## kyanite (Al2SiO5) in P-1, N on O's site, site 2i at 0.26 0.5 0.72, in the growth that favours it most
r²SCAN with HSE06 band edges results
formation energy E$_{f}$ of the defect with charge +3 for a Fermi level at the top of the valence band: 0.41 eV
formation energy E$_{f}$ of the defect with charge 0 for a Fermi level at the top of the valence band: 2.32 eV
formation energy E$_{f}$ of the defect with charge -1 for a Fermi level at the top of the valence band: 5.62 eV

## cubic TiFe$_{2}$Si in Fm$\bar{3}$m, carbon dopant on a silicon site, in the growth that favours it most
r²SCAN with HSE06 band edges results
formation energy E$_{f}$ of the defect with charge 0 for a Fermi level at the top of the valence band: 4.93 eV

## monoclinic PtTeSe$_{4}$ in C2/m, tellurium-on-platinum antisite, in the growth that favours it most
r²SCAN+rVV10 with HSE06 band edges results
remark: further charges may be stable; Its formation energy is below zero at every Fermi level, so either the crystal takes up this defect in bulk, or a competing phase that would limit it isn't listed
formation energy E$_{f}$ of the defect with charge 0 for a Fermi level at the top of the valence band: -0.13 eV

## tetragonal AgK$_{5}$O$_{2}$S in P4/mmm, nitrogen dopant on an oxygen site, in the growth that favours it most
r²SCAN+rVV10 with HSE06 band edges results
formation energy E$_{f}$ of the defect with charge +1 for a Fermi level at the top of the valence band: 2.12 eV
formation energy E$_{f}$ of the defect with charge 0 for a Fermi level at the top of the valence band: 2.99 eV
formation energy E$_{f}$ of the defect with charge -1 for a Fermi level at the top of the valence band: 5.30 eV

## orthorhombic Ga$_{2}$InN$_{3}$ in Cmc2$_{1}$, indium-on-gallium antisite, in equilibrium with the phases into which the crystal would decompose
r²SCAN with HSE06 band edges results
formation energy E$_{f}$ of the defect with charge 0 for a Fermi level at the top of the valence band: 0.39 eV

## orthorhombic Ba$_{2}$Ge$_{2}$Te$_{5}$ in Pna2$_{1}$, tellurium monovacancy, site 4a at 0.08 0.7 0.55, in the growth that favours it most
r²SCAN+rVV10 with HSE06 band edges results
remark: further charges may be stable; From another starting structure this defect rearranged the whole cell, so a lower form exists, its energies are upper limits, and its levels may be wrong
formation energy E$_{f}$ of the defect with charge +2 for a Fermi level at the top of the valence band: -0.05 eV
formation energy E$_{f}$ of the defect with charge +1 for a Fermi level at the top of the valence band: 1.02 eV
formation energy E$_{f}$ of the defect with charge 0 for a Fermi level at the top of the valence band: 0.79 eV

## double perovskite MoMgBa$_{2}$O$_{6}$, nitrogen dopant on an oxygen site, in the growth that favours it most
r²SCAN with HSE06 band edges results
remark: further charges may be stable
formation energy E$_{f}$ of the defect with charge +1 for a Fermi level at the top of the valence band: 0.82 eV
formation energy E$_{f}$ of the defect with charge 0 for a Fermi level at the top of the valence band: 2.30 eV
formation energy E$_{f}$ of the defect with charge -1 for a Fermi level at the top of the valence band: 3.77 eV

## MgAl2S4 in R-3m, Al vacancy, in the growth that favours it most
r²SCAN+rVV10 with HSE06 band edges results
remark: further charges may be stable
formation energy E$_{f}$ of the defect with charge +1 for a Fermi level at the top of the valence band: 1.13 eV
formation energy E$_{f}$ of the defect with charge 0 for a Fermi level at the top of the valence band: 1.97 eV
formation energy E$_{f}$ of the defect with charge -1 for a Fermi level at the top of the valence band: 2.95 eV
formation energy E$_{f}$ of the defect with charge -2 for a Fermi level at the top of the valence band: 4.56 eV
formation energy E$_{f}$ of the defect with charge -3 for a Fermi level at the top of the valence band: 6.16 eV

## PdSeO4 in C2/c, N on O's site, site 8f at 0.02 0.23 0.08, in equilibrium with the phases into which the crystal would decompose
r²SCAN with HSE06 band edges results
formation energy E$_{f}$ of the defect with charge +1 for a Fermi level at the top of the valence band: 2.67 eV
formation energy E$_{f}$ of the defect with charge 0 for a Fermi level at the top of the valence band: 3.64 eV
formation energy E$_{f}$ of the defect with charge -1 for a Fermi level at the top of the valence band: 6.01 eV

## Cu2MoS4 in P-42m, interstitial Mo, in the growth that favours it most
r²SCAN+rVV10 with HSE06 band edges results
formation energy E$_{f}$ of the defect with charge 0 for a Fermi level at the top of the valence band: 4.51 eV
formation energy E$_{f}$ of the defect with charge -1 for a Fermi level at the top of the valence band: 6.28 eV
formation energy E$_{f}$ of the defect with charge -2 for a Fermi level at the top of the valence band: 8.85 eV

## monoclinic Zn$_{3}$Se$_{2}$S in Cc, selenium-on-zinc antisite, site 4a at 0.0 0.24 0.51, in the growth that favours it most
r²SCAN with HSE06 band edges results
remark: further charges may be stable
formation energy E$_{f}$ of the defect with charge +2 for a Fermi level at the top of the valence band: 1.09 eV
formation energy E$_{f}$ of the defect with charge +1 for a Fermi level at the top of the valence band: 1.29 eV
formation energy E$_{f}$ of the defect with charge 0 for a Fermi level at the top of the valence band: 2.06 eV
formation energy E$_{f}$ of the defect with charge -1 for a Fermi level at the top of the valence band: 4.02 eV
formation energy E$_{f}$ of the defect with charge -2 for a Fermi level at the top of the valence band: 5.95 eV

## tetragonal Ga$_{2}$MgSiAs$_{4}$ in I$\bar{4}$2m, arsenic monovacancy, in the growth that favours it most
r²SCAN with HSE06 band edges results
formation energy E$_{f}$ of the defect with charge -3 for a Fermi level at the top of the valence band: 7.02 eV

## 9R-BaSiO$_{3}$, cobalt dopant on a silicon site, site 6c at 0 0 0.38, in the growth that favours it most
r²SCAN with HSE06 band edges results
remark: Its formation energy is below zero at every Fermi level, so either the crystal takes up this defect in bulk, or a competing phase that would limit it isn't listed
formation energy E$_{f}$ of the defect with charge 0 for a Fermi level at the top of the valence band: -0.76 eV
formation energy E$_{f}$ of the defect with charge -1 for a Fermi level at the top of the valence band: 0.24 eV
formation energy E$_{f}$ of the defect with charge -2 for a Fermi level at the top of the valence band: 2.87 eV
formation energy E$_{f}$ of the defect with charge -3 for a Fermi level at the top of the valence band: 7.45 eV

## tetragonal ordered CdTe$_{0.5}$Se$_{0.5}$ in P$\bar{4}$m2, tellurium-on-selenium antisite, in the growth that favours it most
r²SCAN+rVV10 with HSE06 band edges results
formation energy E$_{f}$ of the defect with charge 0 for a Fermi level at the top of the valence band: -0.01 eV

## Li4Ca2MgSi2N6 in C2/m, Cu on Mg's site, in the growth that favours it most
r²SCAN with HSE06 band edges results
formation energy E$_{f}$ of the defect with charge 0 for a Fermi level at the top of the valence band: 1.74 eV
formation energy E$_{f}$ of the defect with charge -1 for a Fermi level at the top of the valence band: 4.23 eV

## monoclinic HfAgKTe$_{2}$Se in P2$_{1}$/m, hafnium monovacancy, in the growth that favours it most
r²SCAN+rVV10 with HSE06 band edges results
remark: further charges may be stable
formation energy E$_{f}$ of the defect with charge 0 for a Fermi level at the top of the valence band: 1.75 eV
formation energy E$_{f}$ of the defect with charge -2 for a Fermi level at the top of the valence band: 2.26 eV
formation energy E$_{f}$ of the defect with charge -3 for a Fermi level at the top of the valence band: 2.48 eV
formation energy E$_{f}$ of the defect with charge -4 for a Fermi level at the top of the valence band: 3.19 eV

## monoclinic ordered CuAlTe$_{0.5}$Se$_{1.5}$ in C2, fluorine dopant on a selenium site, site 4c at 0.25 0.26 0.75, in the growth that favours it most
r²SCAN with HSE06 band edges results
formation energy E$_{f}$ of the defect with charge +1 for a Fermi level at the top of the valence band: 1.12 eV
formation energy E$_{f}$ of the defect with charge 0 for a Fermi level at the top of the valence band: 2.73 eV
formation energy E$_{f}$ of the defect with charge -1 for a Fermi level at the top of the valence band: 4.12 eV

## trigonal ordered Mg$_{0.5}$Cd$_{0.5}$Se in P3m1, cadmium-on-selenium antisite, site 1a at 0 0 0.63, in the growth that favours it most
r²SCAN+rVV10 with HSE06 band edges results
formation energy E$_{f}$ of the defect with charge +2 for a Fermi level at the top of the valence band: -0.76 eV
formation energy E$_{f}$ of the defect with charge +1 for a Fermi level at the top of the valence band: 0.80 eV
formation energy E$_{f}$ of the defect with charge 0 for a Fermi level at the top of the valence band: 2.52 eV
formation energy E$_{f}$ of the defect with charge -1 for a Fermi level at the top of the valence band: 5.22 eV
formation energy E$_{f}$ of the defect with charge -2 for a Fermi level at the top of the valence band: 8.05 eV

## monoclinic WV$_{2}$O$_{8}$ in Cm, tungsten-on-vanadium antisite, site 2a at 0.38 0 0.21, in the growth that favours it most
r²SCAN with HSE06 band edges results
remark: further charges may be stable
formation energy E$_{f}$ of the defect with charge +1 for a Fermi level at the top of the valence band: -2.33 eV

## tetragonal Ga$_{2}$TeS$_{4}$ in I4/m, chlorine dopant on a sulfur site, in the growth that favours it most
r²SCAN+rVV10 with HSE06 band edges results
remark: further charges may be stable
formation energy E$_{f}$ of the defect with charge +1 for a Fermi level at the top of the valence band: 0.01 eV
formation energy E$_{f}$ of the defect with charge 0 for a Fermi level at the top of the valence band: 1.74 eV
formation energy E$_{f}$ of the defect with charge -1 for a Fermi level at the top of the valence band: 2.98 eV

## triclinic InZn$_{3}$CuS$_{5}$ in P1, neodymium dopant on an indium site, site 1a at 1.0 0.6 0.2, in the growth that favours it most
r²SCAN with HSE06 band edges results
formation energy E$_{f}$ of the defect with charge 0 for a Fermi level at the top of the valence band: 1.20 eV
formation energy E$_{f}$ of the defect with charge -1 for a Fermi level at the top of the valence band: 3.94 eV
formation energy E$_{f}$ of the defect with charge -2 for a Fermi level at the top of the valence band: 6.36 eV

## monoclinic Zr$_{3}$Sr$_{2}$O$_{8}$ in C2/m, native zirconium interstitial, in the growth that favours it most
r²SCAN with HSE06 band edges results
formation energy E$_{f}$ of the defect with charge +4 for a Fermi level at the top of the valence band: -13.72 eV
formation energy E$_{f}$ of the defect with charge +3 for a Fermi level at the top of the valence band: -9.78 eV
formation energy E$_{f}$ of the defect with charge +1 for a Fermi level at the top of the valence band: -0.42 eV
formation energy E$_{f}$ of the defect with charge 0 for a Fermi level at the top of the valence band: 4.34 eV
formation energy E$_{f}$ of the defect with charge -1 for a Fermi level at the top of the valence band: 9.42 eV
formation energy E$_{f}$ of the defect with charge -2 for a Fermi level at the top of the valence band: 15.03 eV

## orthorhombic Dy$_{2}$OS$_{2}$ in Pnma, manganese dopant on a dysprosium site, site 4c at 0.16 0.25 0.76, in the growth that favours it most
r²SCAN with HSE06 band edges results
formation energy E$_{f}$ of the defect with charge -1 for a Fermi level at the top of the valence band: 2.01 eV

## rutile ZnF$_{2}$ in P4$_{2}$/mnm, copper at an interstitial site, in the growth that favours it most
r²SCAN with HSE06 band edges results
formation energy E$_{f}$ of the defect with charge +3 for a Fermi level at the top of the valence band: -4.93 eV
formation energy E$_{f}$ of the defect with charge +2 for a Fermi level at the top of the valence band: -4.42 eV
formation energy E$_{f}$ of the defect with charge +1 for a Fermi level at the top of the valence band: -1.45 eV
formation energy E$_{f}$ of the defect with charge -1 for a Fermi level at the top of the valence band: 9.73 eV